Calculated properties

With DFT-PBEsol, we obtain for Sc2In2AlN5 (R-3m) a long-wavelength index of refraction (isotropic average) of 2.988.
With DFT-PBEsol, we obtain for gallium niobate (I-4m2, tetragonal) a long-wavelength index of refraction (isotropic average) of 2.330 and an optical anisotropy Δn (n_e − n_o) of -0.021.